CaMgRhH5 (P42mc) by DFT-r2SCAN → formation enthalpy -0.51 eV per atom